Simulation summary

r²SCAN+rVV10 predicts that Sr<sub>2</sub>InGaSe<sub>5</sub> (Cmc2<sub>1</sub>, #36) has a bulk modulus of 45 GPa. r²SCAN+rVV10 predicts that Pt<sub>2</sub>GeO<sub>6</sub> (C2/m, #12) has a bulk modulus of 92 GPa.